DFT results

## Rb₂MgAlGe₂ [Pmma]
r²SCAN results
total spin moment per formula unit: 0.32 μB

## SrNbVO6 [P21/c]
r²SCAN results
total spin moment per formula unit: 0.00 μB

## Cs₂MnCo₂O₄ [Cc]
PBE+U results
total spin moment per formula unit: 0.00 μB

## GaMo4S8 [F-43m]
HSEsol results
total spin moment per formula unit: 1.00 μB

## KCoF₃ (potassium cobalt trifluoride) [P4/mmm]
AM05 results
total spin moment per formula unit: 0.00 μB

## MnFePtNi [P4mm]
WC results
remark: not the ground state
total spin moment per formula unit: 7.58 μB

## SrNi₂Ir₃ [P6/mmm]
r²SCAN results
total spin moment per formula unit: 0.00 μB

## Ta₄VC₅ [I4/m]
revTPSS results
total spin moment per formula unit: 0.00 μB

## antiperovskite Sc₃SnC
r²SCAN results
total spin moment per formula unit: 0.00 μB

## Li₆Al [R3̄m]
PBE results
total spin moment per formula unit: 0.00 μB

## VMoSe₂Te₂ [P3m1]
rev-vdW-DF2 results
remark: another spin order may be lower
total spin moment per formula unit: 0.78 μB

## InAlTeO₆ [P4₂nm]
r²SCAN results
total spin moment per formula unit: 0.00 μB